Computed values

| compound | space group | theory | result |
|---|---|---|---|
| orthorhombic BaIrP | Cmce | DFT (r2SCAN) | electrons per atom (filled shells, Ba 5p) 6.0; band centre from the Fermi level (filled shells, Ba 5p) -13.91 eV; electrons per atom (filled shells, Ir 5d) 8.2; band centre from the Fermi level (filled shells, Ir 5d) -3.27 eV; electrons per atom (filled shells, P 3p) 3.9; band centre from the Fermi level (filled shells, P 3p) -4.22 eV |
| monoclinic Cs2S4Te | C2/m | r2SCAN+rVV10 | electrons per atom (filled shells, Cs 5p) 6.0; band centre from the valence band top (filled shells, Cs 5p) -8.30 eV; electrons per atom (filled shells, Te 5s) 1.9; band centre from the valence band top (filled shells, Te 5s) -10.62 eV; electrons per atom (filled shells, Te 5p) 3.7; band centre from the valence band top (filled shells, Te 5p) -2.77 eV |